DFT results

crystal & space group & method & result \\
\hline
AgCuSn & I4/mmm & MS-PBEl & unit cell volume (12 atoms) 217.3 Å³; volume per atom 18.11 Å³ \\
ordered Sr$_{0.5}$Ca$_{0.5}$B$_2$C$_2$ & I422 & DFT-HSE06 & unit cell volume (20 atoms) 225.4 Å³ \\
SrZrP$_2$O$_8$ & P$\bar{3}$m1 & DFT-PBEsol & unit-cell volume 167.7 Å³; number of atoms in the cell 12 \\
Ti$_{11}$O$_{14}$ & P$\bar{1}$ & r2SCAN+U & unit cell volume (25 atoms) 262.8 Å³ \\
In$_2$CO & R3m & DFT-PBE & cell volume V (hexagonal axes, Z = 3) 205.5 Å³ \\
BeY$_2$P$_2$S & P$\bar{6}$m2 & SevenNet-0 (machine-learned potential) & cell volume V (Z = 1) 150.3 Å³ \\
FrK3I4 & Cmmm & DFT-PBEsol & unit cell volume (Z = 2) 754.2 Å³; volume per atom 47.14 Å³ \\
CaTh3As4 & Pm-3m & DFT-r2SCAN & volume of the unit cell (8 atoms) 216.9 Å³ \\
Pr$_3$Fe$_2$Sb$_6$ & P2/c & DFT-r2SCAN & unit cell volume 1173 Å³; number of formula units Z 4; volume per atom 26.66 Å³ \\
LaCu7O12 & Im-3 & DFT-r2SCAN & cell volume V (Z = 2) 387.6 Å³ \\
Ga$_4$NbO$_8$ & C2/m & SevenNet-0 (machine-learned potential) & volume of the conventional unit cell 312.7 Å³; number of atoms in the cell 26 \\
In$_2$Ga & C2/m & DFT-r2SCAN & unit cell volume 142.7 Å³; number of formula units Z 2 \\